Q: What does r²SCAN+rVV10 shifted to the HSE06 gap give for Ca4GeBr4 (C2/m, #12)?
A: The theoretical E_onset − Eg is 0.12 eV, the direct absorption edge (α = 10 μm⁻¹) is 2.20 eV, the α_dir(589 nm) is 6.1 per μm and the photovoltaic efficiency limit of a 0.5 μm film from direct optical transitions is 26.5 %.

Q: What does r2SCAN give for VSn2 (Fddd, #70)?
A: The density of states at the Fermi energy including spin-orbit interaction is 0.47 per eV per atom.

Task: estimate the HSE06 result for C3H3MnNaO6 (P213, #198).
Answer: high-frequency relative permittivity 2.11, real part of the refractive index 1.45, birefringence Δn 0.000, optical reflectivity at photon energies below Eg 0.034 and electronic polarizability volume 12.0 Å³ per formula unit

Task: estimate the HSE06 result for CaAlGaSe4 (Ama2, #40).
Answer: average electron effective mass 0.42 m_0

Q: What does r2SCAN give for the (331) MgCd3Te4 surface (P-43m, #215)?
A: The surface energy γ is 0.38 J/m².

Q: What does r²SCAN+rVV10 give for tetragonal SnO2(100) covered by hexagonal MoTe2(0001)?
A: The W_sep is 0.422 J/m², the shortest film–substrate distance is 3.06 angstrom and the interface dipole potential step ΔV is -1.17 eV.

Q: What does r2SCAN give for Ba2InGa3 (Cm)?
A: The G-modulus is 27.6 GPa, the Young's modulus of elasticity is 66.2 GPa, the transverse contraction ratio is 0.20, the density is 6.01 g cm⁻³, the hydrostatic bulk modulus is 36.2 GPa and the universal elastic anisotropy index is 0.61.

Task: estimate the PBEsol result for cubic perovskite LaCuO3.
Answer: formation energy per atom -2.11 eV per atom

Q: What does G0W0@r²SCAN give for scheelite hafnium germanate?
A: The theoretical fundamental band gap from G₀W₀ is 6.91 eV.

Q: What does r2SCAN give for Gd3TaO7 (Cmcm)?
A: The 5d orbital population per Gd atom (occupied states) is 1.1, the gadolinium 5d band centre (filled states only, valence band top at zero) is -2.68 eV, the 4f orbital population per Gd atom (occupied states) is 7.1, the gadolinium 4f band centre (filled states only, valence band top at zero) is -2.54 eV, the 5d orbital population per Ta atom (occupied states) is 2.3 and the tantalum 5d band centre (filled states only, valence band top at zero) is -4.11 eV.

Task: estimate the mBEEF result for NbW3Se6Te2 (P-6m2, #187) (+0.8% uniaxial strain along [1-100]).
Answer: density of states within about 0.4 eV of the Fermi energy 0.245 states/eV per atom

Q: What does r2SCAN give for V4Mo3Al (P4/mmm, #123)?
A: The imaginary part of the interband dielectric function at 0.5 eV is 79, the imaginary part of the interband dielectric function at 0.75 eV is 60, the imaginary part of the interband dielectric function at 1 eV is 64, the imaginary part of the interband dielectric function at 1.25 eV is 57, the imaginary part of the interband dielectric function at 1.5 eV is 47 and the imaginary part of the interband dielectric function at 2 eV is 27.

Task: estimate the AK13 result for ScCu3Ga2O6 (P-3m1, #164).
Answer: theoretical smallest valence-to-conduction band gap at the same k-point 2.245 eV

Q: What does HSE06 give for a neutral La-on-Mg antisite (La(Mg)) (next to 4 La, 4 Mg and 6 Zn) in Mg3La2Zn3 (R3m, #160) (32-atom cell)?
A: The density of states within about 0.4 eV of the Fermi energy is 0.400 states/eV per atom.

Q: What does r²SCAN+rVV10 give for AuVTe4 (P2/m, #10)?
A: The ρλ along the worst axis is 459 ×10⁻¹⁶ Ω m².

Q: What does r2SCAN give for La5Zn4Sn (P4/mmm, #123) (remark: metallic, and in good metals electrons carry most of the heat)?
A: The B/G ratio is 2.01, the longitudinal speed of sound is 3.56 km s⁻¹, the S-wave velocity VS is 1.95 km s⁻¹, the average elastic wave velocity vm is 2.17 km s⁻¹, the ΘD is 215 K and the minimum phonon thermal conductivity is 0.46 W m-1 K-1.

Task: estimate the HSE06 result for BaSrMgAsP (Cmc21).
Answer: theoretical smallest direct gap 1.74 eV and theoretical band gap with SOC 1.51 eV

Q: What does r2SCAN give for Ir2Au (P-3m1, #164)?
A: The mean atomic volume is 15.2 A^3/atom.

Q: What does r²SCAN+rVV10 with HSE06 band edges give for a film of tetragonal Bi2O2Se(103) on tetragonal AlInP2(100) [zincblende (110)]?
A: The valence band offset of Bi2O2Se with respect to AlInP2 is -0.21 eV.

Q: What does r²SCAN+rVV10 give for tetragonal ScVO4(101) covered by tetragonal BaAu2O4(112)?
A: The shortest film–substrate distance is 1.94 angstrom.

Q: What does r²SCAN+rVV10 give for K6ZnS4 (P63mc, #186)?
A: The mean atomic volume is 28.2 A^3/atom.

Task: estimate the r²SCAN + spin-orbit coupling result for holes in CuAu-ordered InAlAs2 (P-4m2).
Answer: Seebeck coefficient α for a doping density of 1e+18/cm³ at 900 K 641 uV/K, Seebeck coefficient α for a doping density of 1e+19/cm³ at 900 K 445 uV/K, Seebeck coefficient α for a doping density of 1e+20/cm³ at 900 K 262 uV/K and Seebeck coefficient α for a doping density of 1e+21/cm³ at 900 K 121 uV/K

Q: What does r²SCAN+rVV10 give for BaSrMgBi2 (Cmc21, #36)?
A: The B/G ratio is 1.58, the longitudinal speed of sound is 3.07 km s⁻¹, the S-wave velocity VS is 1.80 km s⁻¹, the average elastic wave velocity vm is 1.99 km s⁻¹, the ΘD is 178 K and the minimum phonon thermal conductivity is 0.33 W m-1 K-1.

Task: estimate the HSE06 result for RbTlNpBr6 (P-31c, #163).
Answer: theoretical energy band gap 2.57 eV